Mn2CoGa in F-43m (+3.6% biaxial strain in the (001) plane) was studied in PBEsol (remark: doubtful), where its lowest optical phonon at the zone centre (negative if imaginary) equals 197.6 cm⁻¹.
Within r2SCAN, Ba2YNbO6 in I4/m, tetragonal is found to have a vibrational free energy (50 K) of 52 meV/atom, a vibrational free energy (100 K) of 49 meV/atom, a vibrational free energy (200 K) of 35 meV/atom, a vibrational free energy (298 K) of 12 meV/atom, a vibrational free energy (600 K) of -96 meV/atom and a vibrational free energy (1000 K) of -296 meV/atom.
DyPdIn in P-62m was studied in r2SCAN, where its highest phonon energy equals 23 meV.
the cubic HfRu(110)/SiC(110) (F-43m) interface was studied in r2SCAN+rVV10 (remark: this method failed a lab check: work of separation), where its work of separation equals 4.77 J/m².
P-31m CaSb2O6(10-12) on P42/nmc ZrO2(100), fit 2 was studied in r2SCAN+rVV10, where its work of separation equals 2.07 J/m², its shortest distance across equals 1.96 Å and its interface dipole equals 0.791 eV.
Within HSE06 with spin–orbit coupling, p-type carriers in Sr(OH)2 in Pnma, orthorhombic is found to have a Seebeck coefficient at 900 K (doping 1e+18 per cm³) of 842 μV/K, a Seebeck coefficient at 900 K (doping 1e+19 per cm³) of 644 μV/K, a Seebeck coefficient at 900 K (doping 1e+20 per cm³) of 446 μV/K and a Seebeck coefficient at 900 K (doping 1e+21 per cm³) of 251 μV/K.
Within r2SCAN+U, V2O3F in Imma, orthorhombic is found to have an elastic constant (C11) of 380 GPa, an elastic constant (C12) of 129 GPa, an elastic constant (C13) of 139 GPa, an elastic constant (C22) of 466 GPa, an elastic constant (C23) of 70.5 GPa and an elastic constant (C33) of 129 GPa.
Y2PtPd in Fm-3m, cubic was studied in LDA+SOC (remark: doubtful: it includes the strain energy of another functional's geometry), where its formation energy equals -1.01 eV per atom.
Within LDA, Ta4WC2N3 in P3m1, trigonal is found to have a formation energy of -1.01 eV per atom.
The (100) surface of AuCu3-type ScIn3 in Pm-3m (ending in ScIn over 2 In) was studied in r2SCAN, where its work function equals 3.74 eV.
Within r2SCAN, SrGa2S4 in Fddd is found to have a theoretical band gap of 3.27 eV. When it is measured, the band gap is 4.4 eV (orthorhombic).
Within r2SCAN with HSE06 band edges, N_Ge in zinc blende GeSi is found to have a zero phonon line (hole capture at charge -1) of 0.62 eV, a relaxation energy (hole capture at charge -1) of 0.18 eV, a mean phonon energy (hole capture at charge -1) of 28 meV, a lower bound on the Huang Rhys factor (hole capture at charge -1) of 6.3, a classical barrier to nonradiative capture (hole capture at charge -1) of 0.28 eV and an emission peak if radiative (hole capture at charge -1) of 0.44 eV.
SrPtAl3 in I4mm, tetragonal was studied in TPSS, where its density of states within about 0.2 eV of the Fermi level equals 0.450 states/eV per atom.
Within r2SCAN+rVV10, the tetragonal Fe2B(001)/cubic TmAu(100) interface is found to have a work of separation of 4.53 J/m², a shortest distance across of 2.72 Å and a contact potential of 1.70 eV.
Within HSE06, MnFe2ZnN in P4/mmm (-1% biaxial strain in the (110) plane) is found to have a theoretical band gap of 0.00 eV.
Within r2SCAN, Ba3AlGe2 in Pnma is found to have a formation energy of -0.57 eV per atom.
Within r2SCAN, zinc-blende GaP in F-43m is found to have a mean linear thermal expansion at 300 K of 5.2 ppm/K, a mean linear thermal expansion from 300 to 1000 K of 6.1 ppm/K, a fully quasi harmonic thermal expansion at 300 K of 5.3 ppm/K, a mean Gruneisen parameter at 300 K of 0.76, a thermal pressure at 300 K of 1.4 MPa/K and a zero point swelling of 0.46 % of volume. In experiments on it, the linear thermal expansion coefficient is 4.65 10⁻⁶/K (300 K) and the Grüneisen parameter is 0.76 (high-temperature value, thermal expansion).
TbTl3 in Pm-3m was studied in r2SCAN, where its elastic constant (C11) equals 74.4 GPa, its elastic constant (C12) equals 46.2 GPa and its elastic constant (C44) equals 22.3 GPa.
Sc8GeAs3Te4 in R-3m, rhombohedral was studied in r2SCAN, where its electrons per atom (filled shells, Sc 3d) equals 1.8, its band centre from the Fermi level (filled shells, Sc 3d) equals -2.85 eV, its electrons per atom (filled shells, Ge 4s) equals 1.4, its band centre from the Fermi level (filled shells, Ge 4s) equals -8.79 eV, its electrons per atom (filled shells, Ge 4p) equals 3.5 and its band centre from the Fermi level (filled shells, Ge 4p) equals -2.26 eV.
Within vdW-DF3-opt1, PtCo3Al4 in P4/mmm, tetragonal is found to have a volume of 12.1 Å³ per atom.
Within r2SCAN, CaNi3 in R-3m, rhombohedral is found to have a density of states within about 0.2 eV of the Fermi level of 0.890 states/eV per atom and a mean Fermi velocity of 3.051 10⁵ m/s.
Holes in PbSnTe2 in R-3m was studied in r2SCAN with spin–orbit coupling (remark: The undoped crystal's own electrons and holes change the coefficient by 10 μV/K or more up to 10¹⁸ per cm³ at 300 K, up to 10¹⁹ at 600 K and up to 10²⁰ at 900 K, and the second set's often at heavier doping and lower temperature too. Those values hang on the gap, and on giving electrons and holes the same relaxation time. r2SCAN usually makes a gap too narrow. HSE06 gives these bands a gap of 0.06 eV), where its Seebeck coefficient at 600 K (doping 1e+18 per cm³) equals 60 μV/K, its Seebeck coefficient at 600 K (doping 1e+19 per cm³) equals 202 μV/K, its Seebeck coefficient at 600 K (doping 1e+20 per cm³) equals 195 μV/K and its Seebeck coefficient at 600 K (doping 1e+21 per cm³) equals 79 μV/K.
AgZn in Cm, monoclinic was studied in r2SCAN, where its electrons per atom (filled shells, Ag 4d) equals 9.9, its band centre from the Fermi level (filled shells, Ag 4d) equals -5.28 eV, its electrons per atom (filled shells, Zn 3d) equals 10 and its band centre from the Fermi level (filled shells, Zn 3d) equals -7.80 eV.
LiCd2InSe4 in Cm, monoclinic was studied in r2SCAN, where its density equals 4.98 g/cm³, its energy above competing phases equals 17 meV/atom and its cohesive energy equals 2.92 eV/atom.
Cu3AgIn in C2/m, monoclinic was studied in r2SCAN, where its theoretical band gap equals 0.00 eV.
Within r2SCAN+rVV10, MgSO3·5H2O in P1, triclinic is found to have a theoretical band gap of 5.26 eV.
Within r2SCAN with spin–orbit coupling, Ag2CO3 in P21/m, monoclinic (remark: The undoped crystal's own electrons and holes change the coefficient by 10 μV/K or more up to 10¹⁸ per cm³ at 600 K and up to 10¹⁹ at 900 K, and the second set's often at heavier doping and lower temperature too. Those values hang on the gap, and on giving electrons and holes the same relaxation time. r2SCAN usually makes a gap too narrow. HSE06 gives these bands a gap of 1.87 eV) is found to have a undoped Seebeck coefficient (600 K) of -157 μV/K and a undoped Seebeck coefficient (900 K) of -110 μV/K.
Within r2SCAN, the (001) surface of Ir3Si in I4/mcm (ending in 2 Ir over IrSi) is found to have a work function of 5.24 eV.
cubic KTaO3(110) grown on cubic ZnSe(110) was studied in r2SCAN+rVV10 with HSE06 band edges, where its valence offset (film less substrate) equals -3.36 eV and its conduction offset (film less substrate) equals -2.28 eV.
Zr5Te4 in I4/m, tetragonal ((001)-plane biaxial strain: -4.5%, cell clamped out of plane) was studied in PBEsol, where its density of states within about 0.2 eV of the Fermi level equals 0.541 states/eV per atom, its energy relative to the unstrained cell equals 61.69 meV/atom and its mean in-plane stress, positive in tension equals -9.691 GPa.
Within r2SCAN+rVV10, Sr2AuO3 in C2/m, monoclinic is found to have a volume of 15.9 Å³ per atom.
Within r2SCAN, Zr2MnZn in P4/mmm, tetragonal is found to have a plasma frequency of 3.96 eV, a rms Fermi velocity of 3.38 ×10⁵ m/s, a resistivity times mean free path of 12.0 ×10⁻¹⁶ Ω m², a lowest plasma frequency of 3.55 eV, a highest plasma frequency of 4.68 eV and a resistivity times mean free path along best axis of 8.66 ×10⁻¹⁶ Ω m².